First-principles data

Cu$_3$NiO(PO$_4$)$_2$ (P2$_1$/c) / r2SCAN+U / conduction-band effective mass at 17° from the normal to the (001) plane 12 m_e / conduction-band effective mass at 17° from the a axis 27 m_e
Rb$_2$CoTe$_2$ (Ibam) / r2SCAN+rVV10 / electron m* (∥ c) 3.4 m_e